First-principles data

[r2SCAN+U] Ca2TaMoO6 [P21/c], at 300 K: cutoff frequency for 50% of the phonon heat transport = 68 cm-1, cutoff frequency for 90% of the phonon heat transport = 219 cm-1
[r2SCAN+rVV10] AlPSe3S [P1, #1], absolute temperature 300 K: cutoff frequency for 50% of the phonon heat transport = 42 cm-1, cutoff frequency for 90% of the phonon heat transport = 118 cm-1
[r2SCAN] Sm2O2Se [P-3m1, #164], absolute temperature 600 K: cutoff frequency for 50% of the phonon heat transport = 79 cm-1, cutoff frequency for 90% of the phonon heat transport = 133 cm-1
[r2SCAN] ZrMnSr2S5 [Cmc21, #36], absolute temperature 600 K: cutoff frequency for 50% of the phonon heat transport = 42 cm-1, cutoff frequency for 90% of the phonon heat transport = 151 cm-1
[r2SCAN] SnNa2F6 [P42/mnm, #136], absolute temperature 300 K: cutoff frequency for 50% of the phonon heat transport = 45 cm-1, cutoff frequency for 90% of the phonon heat transport = 189 cm-1
[r2SCAN+U] MnMgSi2O6 [C2/c, #15], absolute temperature 300 K: cutoff frequency for 50% of the phonon heat transport = 89 cm-1, cutoff frequency for 90% of the phonon heat transport = 318 cm-1
[r2SCAN+U] PdNiF6 [R-3, #148], absolute temperature 600 K: cutoff frequency for 50% of the phonon heat transport = 71 cm-1, cutoff frequency for 90% of the phonon heat transport = 155 cm-1